Calculated properties

crystal & symmetry & theory & result \\
\hline
CrCuSrSe$_{3}$ & No. 11 & DFT (r2SCAN) & modulus of elasticity in shear 30.9 GPa; elastic modulus (E) 78.3 GPa; Poisson ratio 0.27; crystallographic density D$_{x}$ 5.57 g cm⁻³; inverse volume compressibility 53.5 GPa; elastic anisotropy index Aᵁ 1.2 \\
ZnCaSbF & No. 129 & DFT (r2SCAN) & modulus of elasticity in shear 20.9 GPa; elastic modulus (E) 55.8 GPa; Poisson ratio 0.33; crystallographic density D$_{x}$ 5.13 g cm⁻³; inverse volume compressibility 55.6 GPa; elastic anisotropy index Aᵁ 1.8 \\
Ta$_{3}$LiO$_{8}$ & No. 15 & DFT (r2SCAN) & modulus of elasticity in shear 69 GPa; elastic modulus (E) 174 GPa \\
TiV3C2As2 & P3m1 & DFT (r2SCAN) & modulus of elasticity in shear 135 GPa; elastic modulus (E) 333 GPa; Poisson ratio 0.23; crystallographic density D$_{x}$ 6.42 g cm⁻³; inverse volume compressibility 207 GPa; elastic anisotropy index Aᵁ 0.25 \\
AuNiLa$_{2}$N & No. 123 & DFT (r2SCAN) & modulus of elasticity in shear 34.4 GPa; elastic modulus (E) 92.8 GPa; Poisson ratio 0.35; crystallographic density D$_{x}$ 8.90 g cm⁻³; inverse volume compressibility 101 GPa; elastic anisotropy index Aᵁ 0.35 \\
Hg3AsS4Cl & P63mc & DFT (r2SCAN) & modulus of elasticity in shear 14.2 GPa; elastic modulus (E) 36.5 GPa; Poisson ratio 0.28; crystallographic density D$_{x}$ 6.17 g cm⁻³; inverse volume compressibility 22.0 GPa; elastic anisotropy index Aᵁ 1.7 \\
PtScGe & No. 62 & DFT (r2SCAN) & modulus of elasticity in shear 53.2 GPa; elastic modulus (E) 143 GPa; Poisson ratio 0.34; crystallographic density D$_{x}$ 9.97 g cm⁻³; inverse volume compressibility 144 GPa; elastic anisotropy index Aᵁ 0.74 \\
HfNi$_{2}$Si & No. 194 & DFT (r2SCAN) & modulus of elasticity in shear 104 GPa; elastic modulus (E) 264 GPa; Poisson ratio 0.28; crystallographic density D$_{x}$ 9.99 g cm⁻³; inverse volume compressibility 196 GPa; elastic anisotropy index Aᵁ 0.02 \\